DFT results

crystal & symmetry & method & net moment [μB per atom] \\
\hline
xenotime-type ScAsO$_{4}$ & - & r2SCAN+D4 & 0.00 \\
CrKOF$_{2}$ & Pmma, No. 51 & PBE & 0.00 \\
SnF3 & Pm-3m & PBE & 0.00 \\
δ-Al$_{3}$Ni$_{2}$ & P-3m1, No. 164 & r2SCAN & 0.00 \\